{"compound": "CsLi₂CeBr₆", "space_group": "R3̄, no. 148", "method": "r2SCAN+U", "dNN(Li–Br) [Å]": 2.75, "dNN(Ce–Br) [Å]": 2.92, "dNN(Cs–Br) [Å]": 3.65}